Computed values

At the OFR2 level, PdK2S2 (Pbam) shows a unit cell volume (Z = 2) of 237.7 Å³.

At the DFT (PBEsol) level, PdBaP2 (Cmcm) shows a unit cell volume of 444.5 Å³, a number of atoms in the cell of 16 and a volume per atom of 27.78 Å³.